First-principles data

[SevenNet-0 (machine-learned potential)] Al2Ga2PAs3 [R3m, No. 160]: unit cell volume (hexagonal axes) = 549.4 Å³, number of formula units Z = 3